{"formula": "PdBe5", "sg": "F-43m", "case": "(110) surface, ending in 2 Be over PdBe3", "xc": "r2SCAN", "WF [eV]": 4.0}
{"formula": "AgZr2(PO4)3", "sg": "#167", "case": "oxygen monovacancy, frac. coords [0.02, 0.2, 0.2], Wyckoff symbol 36f", "xc": "r2SCAN with HSE06 band edges", "remark": "further charges may be stable", "(2+/0) defect level above the top of the valence band [eV]": 2.37, "(2+/0) defect level below the bottom of the conduction band [eV]": 3.44, "(0/-) defect level above the top of the valence band [eV]": 4.61, "(0/-) defect level below the bottom of the conduction band [eV]": 1.21}
{"formula": "LaMnNiSi2", "sg": "#119", "xc": "r2SCAN", "single-crystal elastic constant C11 [GPa]": 201, "single-crystal elastic constant C12 [GPa]": 59.9, "single-crystal elastic constant C13 [GPa]": 76.3, "single-crystal elastic constant C33 [GPa]": 165, "single-crystal elastic constant C44 [GPa]": 78.8, "single-crystal elastic constant C66 [GPa]": 67.9}
{"formula": "BaCeAg2Br8", "sg": "#2", "xc": "r2SCAN+rVV10", "Ag–Br nearest-neighbor distance [angstrom]": 2.60, "Ce–Br nearest-neighbor distance [angstrom]": 2.76, "Ba–Br nearest-neighbor distance [angstrom]": 3.19}
{"formula": "TmHg3", "sg": "P63/mmc", "xc": "r2SCAN", "Tm–Hg nearest-neighbor distance [angstrom]": 3.09}
{"formula": "Sc4C5", "sg": "Pbam", "case": "(100) surface, ending in Sc over C", "xc": "r2SCAN", "outward displacement of the outermost Sc atoms relative to the slab centre [angstrom]": -0.04}
{"formula": "HfTi2NiPd3As4", "sg": "Pm", "xc": "r2SCAN", "density of states at the Fermi level with spin-orbit coupling [per eV per atom]": 0.21}
{"formula": "RhAu2Zn4", "sg": "#139", "xc": "r2SCAN", "Rh 4d projected DOS at the Fermi level (states/eV per Rh atom)": 0.56, "Au 5d projected DOS at the Fermi level (states/eV per Au atom)": 0.075, "Zn 3d projected DOS at the Fermi level (states/eV per Zn atom)": 0.010}
{"formula": "Ca2TiO4", "sg": "#62", "case": "aluminum substituting for titanium", "xc": "r2SCAN with HSE06 band edges", "remark": "further charges may be stable", "photoluminescence linewidth at 300 K for recombination of a conduction-band electron with the defect in charge state 0 [eV]": 0.69}
{"formula": "Sr3VSi2O8", "sg": "#164", "xc": "r2SCAN+U", "ab-plane effective electron mass [m₀]": 0.44, "electron m* (∥ c) [m₀]": 0.51}
{"formula": "CrO2", "sg": "#160", "xc": "LDA", "remark": "doubtful: the gap is so narrow that the bands may be crossed or inverted", "theoretical bandgap [eV]": 0.1}
{"formula": "Ba6Ga5O", "sg": "#167", "xc": "r2SCAN", "heat of formation [eV per atom]": -0.9}
{"formula": "Cs2CuNbS4", "sg": "#70", "xc": "r2SCAN+rVV10", "electric field gradient (EFG) Vzz at cesium nuclei [×10²¹ V/m²]": -2.69, "EFG asymmetry (Cs)": 0.75, "modulus of the cesium nuclear quadrupole coupling e²Qq/h [MHz]": 0.223, "max. NQR freq. (Cs) [MHz]": 0.045, "electric field gradient (EFG) Vzz at copper nuclei [×10²¹ V/m²]": -1.41, "EFG asymmetry (Cu)": 0.40}
{"formula": "Sr4LaMn5O13", "sg": "#6", "xc": "r2SCAN+U", "K/μ": 1.66, "longitudinal elastic wave velocity (vl) [km/s]": 6.57, "transverse speed of sound [km/s]": 3.80, "mean sound velocity vm [km/s]": 4.22, "Debye temperature (ΘD) [K]": 540, "minimum lattice thermal conductivity [W/m-K]": 1.5}
{"formula": "Pt2Ag13", "sg": "P-1", "xc": "r2SCAN", "cell volume per atom [Å3/atom]": 17}
{"formula": "NaAlSi", "sg": "#187", "xc": "r2SCAN", "density ρ [g/cm³]": 1.808, "nearest-neighbor distance averaged over all atoms [angstrom]": 2.733, "length of lattice vector a [angstrom]": 4.168, "unit-cell parameter c [angstrom]": 4.767, "average of the 18 shortest interatomic distances from the Na site [angstrom]": 3.647}
{"formula": "Ti4Pd4Au", "sg": "#139", "xc": "r2SCAN", "Ti 3d projected DOS at the Fermi level (states/eV per Ti atom)": 1.45, "Pd 4d projected DOS at the Fermi level (states/eV per Pd atom)": 0.30, "Au 5d projected DOS at the Fermi level (states/eV per Au atom)": 0.14}
{"formula": "NdTeCl", "sg": "P4/nmm", "xc": "r2SCAN and r2SCAN+rVV10", "electronic dielectric constant": 8.20, "ε0 − ε∞": 8.17, "refractive index n": 2.86, "linear birefringence": 0.301, "sub-bandgap reflectance": 0.233, "electronic polarisability [Å³ per formula unit]": 13.7}
{"formula": "Fe3Cu (221) surface", "sg": "#221", "xc": "r2SCAN", "surface energy σ [J/m2]": 2.3}
{"formula": "NaLiBi (21-31) surface", "sg": "#189", "xc": "r2SCAN+rVV10", "surface energy σ [J/m2]": 0.5}
{"formula": "Be2CdZn3Te6", "sg": "#156", "case": "shear strain of +4.5% between the [1-100] and [11-20] directions", "xc": "r2SCAN", "nearest-neighbor distance averaged over all atoms [angstrom]": 2.562, "minimum first-shell distance around Zn [angstrom]": 2.617, "maximum first-shell bond length around zinc [angstrom]": 2.645}
{"formula": "Rb3CoBr5", "sg": "#62", "xc": "r2SCAN+U+rVV10", "magnetic moment [μB per atom]": 0.0}
{"formula": "LiSr2AgO4", "sg": "#123", "xc": "r2SCAN", "energy above hull (E_hull) [meV per atom]": 0.0, "energy of cohesion [eV per atom]": 4.43, "density ρ [g/cm³]": 5.31}
{"formula": "olivine-type MgMnGeO4", "xc": "r2SCAN+U", "magnetic moment [μB per atom]": 0.0}
{"formula": "cubic GaP", "case": "phosphorus monovacancy neighboring tellurium substituting for phosphorus", "xc": "HSE06", "remark": "Te_P–v_P can rearrange into a lower defect; v_P(-3) can rearrange into a lower defect; v_P can rearrange into a lower defect; a lower state of v_P(-3) may be missing", "association energy (positive if bound) for n-type limit, EF = Ec [eV]": 0.51}
{"formula": "Sr4PbS5", "sg": "#87", "xc": "mBEEF", "heat of formation [eV per atom]": -2.1}
{"formula": "In3Te4Br", "sg": "C2", "xc": "r2SCAN+rVV10", "density ρ [g/cm³]": 5.35, "E_compound − E_competing phases [meV per atom]": 52, "energy of cohesion [eV per atom]": 2.90}
{"formula": "AgInO2(01-12) [R-3m]/BAs(110) [F-43m] heterojunction", "xc": "r2SCAN+rVV10 with HSE06 band edges", "hole barrier from AgInO2 into BAs [eV]": -1.33, "electron barrier from BAs into AgInO2 [eV]": -1.47}
{"formula": "Cd2SnS3", "sg": "#71", "xc": "SCAN", "remark": "doubtful: it includes the strain energy of another functional's geometry", "heat of formation [eV per atom]": -0.6}
{"formula": "Mg2MnB6", "sg": "#55", "xc": "r2SCAN", "single-crystal elastic constant C11 [GPa]": 497, "single-crystal elastic constant C12 [GPa]": 84.6, "single-crystal elastic constant C13 [GPa]": 40.6, "single-crystal elastic constant C22 [GPa]": 482, "single-crystal elastic constant C23 [GPa]": 34.9, "single-crystal elastic constant C33 [GPa]": 337}
{"formula": "DyPSe3S", "sg": "#2", "xc": "r2SCAN+rVV10", "remark": "4f levels left out", "energy above hull (E_hull) [meV per atom]": 12, "density ρ [g/cm³]": 4.84}
{"formula": "SrP2", "sg": "P21/c", "xc": "r2SCAN with spin–orbit coupling", "remark": "The undoped crystal's own electrons and holes change the coefficient by 10 μV/K or more up to 10¹⁸ per cm³ at 900 K, and the second set's often at heavier doping and lower temperature too. Those values hang on the gap, and on giving electrons and holes the same relaxation time. r2SCAN usually makes a gap too narrow. HSE06 gives these bands a gap of 1.44 eV", "undoped conductivity σ divided by scattering time τ at 600 K [×10¹⁸ per Ω m s]": 0.00021, "undoped conductivity σ divided by scattering time τ at 900 K [×10¹⁸ per Ω m s]": 0.011}